Crystal, Symmetry, System, Functional, Calculated band gap [eV], observed
Y3CoAl3Si2, "P-62m, no. 189", +3% shear strain between [0001] and [1-100], HSE, 0.00, -
SrRhGeN, P4/nmm, -, HSE, 0.00, -
YCo2SiSb, "I4mm, no. 107", -, HISS, 0.00, -
Gd2TiSnO7, "Fd-3m, no. 227", random solid solution, HSE, 4.78, -
SiCl4 (tetrachlorosilane), "I-43m, no. 217", -, QSGW, 10.03, -
BaRe2O8·H2O, P-1, -, HSE, 5.61, -
Be2SnSiP4, "I-4, no. 82", -, HSE, 1.63, -
Ca2Sn, Pnma, -, HSE, 0.39, "band gap 0.9 eV (298 K, from conductivity slope or optical absorption edge, not stated which)"